First-principles data

r²SCAN+rVV10 predicts that KLi2AgI4 (I-42m) has a Li quadrupolar coupling constant C_Q (absolute value) of 0.142 MHz, a highest Li NQR frequency of 0.071 MHz, an EFG V_zz (Ag) of 1.31 ×10²¹ V/m², a (V_xx − V_yy)/V_zz at the Ag site of 0.00, an EFG V_zz (I) of -12.2 ×10²¹ V/m² and a (V_xx − V_yy)/V_zz at the I site of 0.21.

r²SCAN+rVV10 shifted to the HSE06 gap gives orthorhombic tellurium(IV) oxide (TeO2) (Pnma) a direct-transition absorption onset at α = 1 × 10⁴ cm⁻¹ of 4.56 eV, a calculated absorption threshold measured from the band-gap energy of 0.31 eV, a direct-transition absorption onset at α = 10 × 10⁴ cm⁻¹ of 4.81 eV, a linear absorption coefficient (direct transitions, 589 nm) of 0.00 per μm and a limiting efficiency of a 0.5-micrometre-thick solar cell based on the direct absorption spectrum of 0.0 %.

r2SCAN predicts that orthorhombic Ga10CuLa3 (Pmmm) has a bulk modulus B of 77 GPa.

r2SCAN predicts that monoclinic MgH2Se2O8 (P2_1/c) has an elastic constant C44 of 23.1 GPa, an elastic constant C55 of 18.9 GPa, an elastic constant C66 of 30.7 GPa, an elastic constant C15 of 1.2 GPa, an elastic constant C25 of 3.4 GPa and an elastic constant C35 of -2.5 GPa.

OFR2 gives α-elemental tin (Fd-3m) a lattice constant a of 6.521 Å. As measured, Sn (Fd-3m) has a = 6.47 Å (alpha, 286 K).

r²SCAN+rVV10 predicts that C15H7NO3 (P21) has an E_hull of 224 meV atom⁻¹, an atomisation energy per atom of 5.77 eV atom⁻¹ and a mass density of 1.67 g/cm³.

r²SCAN + spin-orbit coupling gives cubic RhBaNaH6 (F-43m) a valence-band split-off energy of 0.20 eV, a SOC-induced valence-band spin splitting of 170 meV and a spin splitting of the conduction band of 0.00 meV.

r2SCAN gives HfFeSn (Cmcm) a ρλ along the worst axis of 36.7 ×10⁻¹⁶ Ω m².

r2SCAN gives rhombohedral Pb2Hf4C3 (R-3m) a mass density of 12.53 g/cm³, an energy relative to the most stable decomposition products of 20 meV atom⁻¹, an atomisation energy per atom of 6.80 eV atom⁻¹ and a Fermi-level density of states of 0.23 per eV per atom.

r²SCAN+D4 predicts that orthorhombic BiGa2PO8 (Cmmm) has a mean atomic volume of 10.0 Å3/atom.

HSE06 gives monoclinic SrGe5P6Se18 (Pc) a bandgap calculated with spin–orbit coupling (SOC) of 2.33 eV.

Boltzmann equation in the hybrid HSE06 predicts that tetragonal manganese orthoarsenate (Mn3(AsO4)2) (I-4) (temperature: 300) has an average frequency-normalised phonon broadening at 300 K at the HSE06 level of 3.8 % and an off-diagonal fraction κ_OD/κ_L at 300 K from phonon Boltzmann transport at the HSE06 level of 45.29 %.